ZrCoGe (P4/nmm); r2SCAN; energy above hull (E_hull) 24 meV per atom; cohesive energy of the solid 5.42 eV atom⁻¹; density of states at the Fermi energy 0.43 per eV per atom; band-structure Sommerfeld coefficient γ_band 3.03 mJ/(mol K²); crystallographic density Dx 7.73 g/cc
ZrPbTe (P4/nmm, #129); PBEsol; lowest q = 0 optical phonon frequency ν_opt (minus sign if imaginary) 59.62 cm^-1; directionally averaged linear coefficient of thermal expansion (CTE) at 300 K 11.60 10⁻⁶/K; CTE perpendicular to c at 300 K 12.79 10⁻⁶/K; linear expansion coefficient α∥c at 300 K 9.213 10⁻⁶/K; macroscopic Grüneisen parameter at 300 K 1.821; constant-pressure heat capacity at 300 K 74.85 J/(mol K)
RuSn2 (I4/mcm), -1% biaxial strain in the (110) plane; PBEsol+DMFT; Sommerfeld parameter γ 5.337 mJ/(mol K²)
CaCu4As3 (P4/mmm, #123); r2SCAN; energy above hull (E_hull) 18 meV per atom; cohesive energy of the solid 3.64 eV atom⁻¹; density of states at the Fermi energy 0.26 per eV per atom; band-structure Sommerfeld coefficient γ_band 4.96 mJ/(mol K²); crystallographic density Dx 6.46 g/cc